DFT results

At the rev-vdW-DF2 level, a 2D sheet of ordered Zn0.75Cd0.25Cl2 (R-3m) (2 layers) shows a cleaving energy of 0.2 J m-2.